Calculated properties

According to r2SCAN+rVV10, tetragonal NbTe4(110) grown on cubic AuZn(110), lattice match 3 has a W_sep of 0.751 J m-2, a shortest distance across the interface of 2.58 Å and a work function of NbTe4 minus that of AuZn of -0.973 eV.

At the r2SCAN+rVV10 level, Pm-3m VIr3(111) on Fdd2 PtF4(010) (remark: this method failed a lab check: work of separation) shows a W_sep of 3.27 J m-2.

At the r2SCAN+rVV10 level, cubic K2O(111) grown on anti-K2NiF4-type Ca4P2O(101) shows a W_sep of 0.916 J m-2, a shortest distance across the interface of 2.20 Å and an interface dipole Δ of -1.95 eV.

According to r2SCAN+rVV10, trigonal BaZnO2(10-10) grown on hexagonal MoSe2(0001) has a W_sep of 0.438 J m-2, a shortest distance across the interface of 2.64 Å and an interface dipole Δ of 0.206 eV.

According to r2SCAN+rVV10, β-DyH2(111) grown on tetragonal MgF2(100) (remark: this method failed a lab check: work of separation) has a W_sep of 0.78 J m-2.

At the r2SCAN+rVV10 level, I41/amd Mo2N(001) on Pm-3m SrTiO3(100) (remark: this method failed a lab check: work of separation) shows a W_sep of 2.25 J m-2.

According to r2SCAN+rVV10, Pm-3m CuAu3(111) on P-6m2 GaSe(0001) (remark: this method failed a lab check: work of separation) has a W_sep of 0.53 J m-2.

According to r2SCAN+rVV10, P-6m2 WN(10-10) on Fm-3m SrF2(111) (remark: this method failed a lab check: work of separation) has a W_sep of 0.62 J m-2.

At the r2SCAN+rVV10 level, tetragonal SnO(001) grown on cubic GaP(100) shows a W_sep of 0.663 J m-2, a shortest distance across the interface of 2.83 Å and an interface dipole Δ of -0.946 eV.

According to r2SCAN+rVV10, orthorhombic PdGe(101) grown on body-centered cubic V(111) has a W_sep of 4.29 J m-2, a shortest distance across the interface of 2.49 Å and a work function of PdGe minus that of V of 0.987 eV.

According to r2SCAN+rVV10, I4/mmm Rb2CaH4(001) on Fm-3m KCl(100) has a W_sep of 0.390 J m-2, a shortest distance across the interface of 2.90 Å and an interface dipole Δ of -0.680 eV.

At the r2SCAN+rVV10 level, rhombohedral SrSn2As2(0001) grown on cubic TmAu(111) shows a W_sep of 1.79 J m-2, a shortest distance across the interface of 2.72 Å and a work function of SrSn2As2 minus that of TmAu of 1.14 eV.

According to r2SCAN+rVV10, cubic TiN(100) grown on rhombohedral KSmS2(10-14) (remark: this method failed a lab check: work of separation) has a W_sep of 0.582 J m-2.

At the r2SCAN+rVV10 level, tetragonal Ga2AsP(100) [zincblende (110)] grown on tetragonal ZnGeP2(110) shows a W_sep of 2.06 J m-2, a minimum film–substrate interatomic distance of 2.32 Å and an interface dipole Δ of -0.15 eV.

According to r2SCAN+rVV10, tetragonal MnIr(110) grown on cubic ZnSe(110) (remark: this method failed a lab check: work of separation) has a W_sep of 1.99 J m-2.

According to r2SCAN+rVV10, tetragonal LaOBr(001) grown on hexagonal YCuO2(11-20) has a W_sep of 0.357 J m-2, a shortest distance across the interface of 3.02 Å and an interface dipole Δ of -0.112 eV.

According to r2SCAN+rVV10, cubic LaZn(100) grown on cubic FeNi3(100) has a W_sep of 3.83 J m-2, a shortest distance across the interface of 2.31 Å and a work function of LaZn minus that of FeNi3 of -0.757 eV.

At the r2SCAN+rVV10 level, rhombohedral KLaS2(0001) grown on hexagonal MoSe2(0001) shows a W_sep of 0.211 J m-2, a shortest distance across the interface of 3.29 Å and an interface dipole Δ of -1.38 eV.

At the r2SCAN+rVV10 level, fcc Co(100) grown on NaCl-type PaN(100) shows a W_sep of 2.97 J m-2, a shortest distance across the interface of 2.83 Å and a work function of Co minus that of PaN of 1.76 eV.

According to r2SCAN+rVV10, tetragonal Pt2Si(100) grown on monoclinic AlNbO4(001) (remark: this method failed a lab check: work of separation) has a W_sep of 0.631 J m-2.

According to r2SCAN+rVV10, RuAl(110) on TeO2(101) (paratellurite structure) (remark: this method failed its lab check) has a W_sep of 1.29 J m-2, a work of adhesion (lesser of the work of separation and twice the metal surface energy) of 1.29 J m-2 and a contact angle of 121 °.

According to r2SCAN+rVV10, Hf(0001) on SiO2(0001) (quartz structure) (remark: this method failed its lab check) has a W_sep of 0.24 J m-2, a work of adhesion (lesser of the work of separation and twice the metal surface energy) of 0.24 J m-2 and a contact angle of 153 °.

At the r2SCAN+rVV10 level, R-3m Bi4Te3(10-14) on Fm-3m BaF2(111) shows a W_sep of 0.269 J m-2, a shortest distance across the interface of 2.56 Å and an interface dipole Δ of 0.334 eV.

At the r2SCAN+rVV10 level, bct In(110) grown on orthorhombic YAlO3(100) (remark: this method failed a lab check: work of separation) shows a W_sep of 0.74 J m-2.